Calculated properties

compound; symmetry; theory; unit-cell volume (20 atoms) [Å³]
Cu5Cl4Br; I4/mmm; GFN1-xTB (tight binding); 347.4